WVN (space group P4/nmm); DFT-PBEsol; lowest zone-center optical phonon frequency (negative if imaginary) 94.57 cm^-1
TiB2 (titanium diboride) (space group P6/mmm), on the lattice of ZrB2; PET-OMAD-S (machine-learned potential); lowest zone-center optical phonon frequency (negative if imaginary) 366.0 cm^-1